| formula | space group | theory | σ_BEEF-vdW(ΔE_ads(H)) [eV] | BEEF-vdW ensemble standard deviation of the OH adsorption energy [eV] | standard deviation of E_ads(H) − E_ads(OH) over the BEEF-vdW ensemble [eV] |
|---|---|---|---|---|---|
| In3Co(111) surface | P4_2/mnm, #136 | the study of adsorption in BEEF-vdW (on RPBE's structures) | 0.09 | 0.15 | 0.18 |